Calculations on Hf3TiS4Se4 (P-3m1) with rev-vdW-DF2 yield a unit cell volume of 271.6 Å³ and a number of atoms in the cell of 12. With Stillinger-Weber (force field), we obtain for Cd2STe (R3m, No. 160) a unit cell volume (hexagonal axes) of 349.6 Å³ and a number of formula units Z of 3. Calculations on Li13Mg3Pd5Ge5Te3 (R3m) with r2SCAN+rVV10 yield a unit cell volume (hexagonal axes) of 1453 Å³, a number of formula units Z of 3 and a volume per atom of 16.70 Å³. Calculations on TbS3H3 (P6_3/m, No. 176) with HSE06 yield a unit cell volume (14 atoms) of 223.2 Å³. With r2SCAN, we obtain for CsRbCu2SbP (P-3m1) a unit cell volume of 350.7 Å³, a number of formula units Z of 2 and a volume per atom of 29.23 Å³. Calculations on alpha-aluminum phosphate with CHGNet 0.3.0 (machine-learned potential) yield a unit cell volume (18 atoms) of 251.0 Å³ and a volume per atom of 13.95 Å³. Calculations on Sn4MnTe2Se3 (Cm, No. 8) with PBEsol yield a unit cell volume of 535.9 Å³ and a number of formula units Z of 2. Calculations on Ta3SnS6 (P63/mcm) with MACE-MPA-0 (machine-learned potential) yield a unit cell volume of 432.9 Å³ and a number of atoms in the cell of 20. Calculations on Zr2CaSrO6 (P4_2mc, No. 105) with PBEsol yield a unit cell volume of 529.6 Å³ and a number of atoms in the cell of 40. With r2SCAN, we obtain for Cs2SeTe2 (Cmc2_1, No. 36) a unit cell volume of 914.1 Å³, a number of atoms in the cell of 20 and a volume per atom of 45.71 Å³. With HSE06, we obtain for HgTlI (P4/nmm, No. 129) a unit cell volume (Z = 2) of 279.1 Å³. Calculations on chalcopyrite cadmium germanium phosphide (I-42d, No. 122) with HSE06 yield a unit cell volume (Z = 4) of 359.9 Å³. Calculations on InAuCuSb (P3m1) with PBEsol yield a unit cell volume of 81.08 Å³ and a number of formula units Z of 1. With r2SCAN, we obtain for Ni2LaSi2 (I4/mmm, No. 139) a unit cell volume (Z = 2) of 162.5 Å³ and a volume per atom of 16.25 Å³. Calculations on TiZr3Se8 (Amm2, No. 38) with PBE yield a unit cell volume of 711.3 Å³ and a number of formula units Z of 2. Calculations on R8 tin with r2SCAN yield a unit cell volume (hexagonal axes) of 755.2 Å³ and a number of atoms in the cell of 24. Calculations on Ni4CaO8 (R-3m, No. 166) with PBEsol yield a unit cell volume (hexagonal axes, 39 atoms) of 456.1 Å³. Calculations on cubic AgK2SbCl6 with RPBE yield a unit cell volume (Z = 4) of 1317 Å³ and a volume per atom of 32.94 Å³. Calculations on GeSb2Se4 (I-4m2, No. 119) with PBEsol yield a unit cell volume (14 atoms) of 355.3 Å³. With PET-OMat-S (machine-learned potential), we obtain for Zn4BeMgTe6 (P3m1, No. 156) a unit cell volume (12 atoms) of 350.4 Å³. Calculations on V2ZrN (P4/nmm, No. 129) with HSE06 yield a unit cell volume (Z = 2) of 102.6 Å³ and a volume per atom of 12.83 Å³. With PBEsol, we obtain for Sn2Cu2ZrY (P-6m2, No. 187) a unit cell volume of 118.2 Å³ and a number of formula units Z of 1. Calculations on Zn2Pb2Se3Te (R3m, No. 160) with r2SCAN yield a unit cell volume (hexagonal axes) of 755.7 Å³ and a number of formula units Z of 3. With PBEsol, we obtain for MnP-type NiSi (Pnma) a unit cell volume of 94.52 Å³, a number of atoms in the cell of 8 and a volume per atom of 11.82 Å³.